Task: estimate the DFT (PBEsol) result for indium(III) nitride.
Answer: volume of the unit cell 61.99 Å³ and number of atoms in the cell 4

Q: What does vdW-DF-cx give for rhombohedral lanthanum orthoferrite [R-3c] (remark: doubtful)?
A: The volume of the unit cell (hexagonal axes, Z = 6) is 338.2 Å³.

Task: estimate the DFT (r2SCAN) result for Al₂Au₅SrAs [P1].
Answer: volume of the unit cell (Z = 8) 1416 Å³

Q: What does PET-OMat-S (machine-learned potential) give for Cr3Si [Pm-3n]?
A: The volume of the unit cell (Z = 2) is 91.96 Å³ and the volume per atom is 11.49 Å³.

Q: What does HISS give for Sc₄CSeS₂ [Cmmm]?
A: The volume of the unit cell (16 atoms) is 269.9 Å³ and the volume per atom is 16.87 Å³.

Task: estimate the DFT (r2SCAN) result for BPO4 [Pa-3].
Answer: volume of the unit cell 459.4 Å³ and number of formula units Z 8

Q: What does HISS give for zinc-blende cobalt mononitride?
A: The volume of the unit cell is 72.88 Å³ and the number of atoms in the cell is 8.

Task: estimate the DFT (r2SCAN) result for LiCmCu₂P₂ [P-3m1].
Answer: volume of the unit cell 91.68 Å³ and number of atoms in the cell 6

Task: estimate the DFT (r2SCAN) result for CrWNb₂ [P4/mmm].
Answer: volume of the unit cell (4 atoms) 64.12 Å³

Q: What does rev-vdW-DF2 give for Sn₂GeSi₉ [P3m1]?
A: The volume of the unit cell (Z = 1) is 275.1 Å³ and the volume per atom is 22.93 Å³.

Task: estimate the DFT (PBEsol) result for Bi₂ScSe₂S₂Cl [Cm].
Answer: volume of the unit cell 377.8 Å³ and number of formula units Z 2

Q: What does DFT (r2SCAN) give for Sc2Se3 [Immm]?
A: The volume of the unit cell is 245.1 Å³ and the number of formula units Z is 2.

Q: What does DFT (PBE) give for Hf4CdAlC2 [P-6m2]?
A: The volume of the unit cell is 138.1 Å³ and the number of formula units Z is 1.

Q: What does DFT (PBEsol) give for CuInSn [R3m]?
A: The volume of the unit cell (hexagonal axes) is 188.2 Å³ and the number of atoms in the cell is 9.

Q: What does DFT (PBEsol) give for NiCu8Pt3 [I-4m2]?
A: The volume of the unit cell is 295.1 Å³ and the number of atoms in the cell is 24.

Q: What does PET-OMat-S (machine-learned potential) give for AcSBr [P4/nmm]?
A: The volume of the unit cell (Z = 2) is 193.6 Å³.

Task: estimate the r2SCAN+rVV10 result for RbCeZnS3 [Cmcm].
Answer: volume of the unit cell 648.0 Å³ and number of atoms in the cell 24

Task: estimate the SevenNet-l3i5 (machine-learned potential) result for Al₄CuPtEu₂ [Amm2].
Answer: volume of the unit cell (16 atoms) 330.6 Å³ and volume per atom 20.67 Å³

Task: estimate the PET-MAD-S 1.6 (machine-learned potential) result for Hg₂Zn₂SSe₃ [R3m].
Answer: volume of the unit cell (hexagonal axes, 24 atoms) 604.6 Å³

Q: What does DFT (PBEsol) give for HgCd₃Sb₄As₄ [R3m]?
A: The volume of the unit cell (hexagonal axes) is 879.5 Å³ and the number of formula units Z is 3.

Task: estimate the DFT (LDA) result for 1T-titanium diselenide [P-3m1].
Answer: volume of the unit cell (3 atoms) 59.52 Å³

Task: estimate the PET-MAD-S 1.6 (machine-learned potential) result for RuTiCN [I-4m2].
Answer: volume of the unit cell (Z = 4) 156.7 Å³

Q: What does DFT (r2SCAN) give for cerium scandium borate [R32]?
A: The volume of the unit cell (hexagonal axes, Z = 3) is 664.2 Å³.

Q: What does DFT (LDA) give for CdAlPS [R3m]?
A: The volume of the unit cell (hexagonal axes, Z = 3) is 258.9 Å³.

Q: What does r2SCAN+D3(BJ) give for WAsBr [Pm]?
A: The volume of the unit cell is 254.4 Å³ and the number of atoms in the cell is 12.

Q: What does hybrid DFT (HSE06) give for Ca2Cu3Ga [Cm]?
A: The volume of the unit cell (12 atoms) is 237.6 Å³ and the volume per atom is 19.80 Å³.

Task: estimate the hybrid DFT (HSE06) result for Cu₆AgCo [P2/m].
Answer: volume of the unit cell (8 atoms) 103.4 Å³ and volume per atom 12.92 Å³

Task: estimate the hybrid DFT (HSE06) result for NbAcRa₂O₆ [I4/m].
Answer: volume of the unit cell 343.4 Å³ and number of atoms in the cell 20

Q: What does r2SCAN+rVV10 give for Cu₄Rb₄Br₈Cl₃ [Cmmm]?
A: The volume of the unit cell (38 atoms) is 1010 Å³.

Q: What does PET-OMAD-S (machine-learned potential) give for SnCaSr [Pnma]?
A: The volume of the unit cell (12 atoms) is 403.1 Å³.

Task: estimate the DFT (PBEsol) result for Ge₃P₄ [P-43m].
Answer: volume of the unit cell (Z = 1) 137.9 Å³ and volume per atom 19.70 Å³

Q: What does DFT (r2SCAN) give for GaIrY₂ [P2₁/m]?
A: The volume of the unit cell is 180.2 Å³ and the number of formula units Z is 2.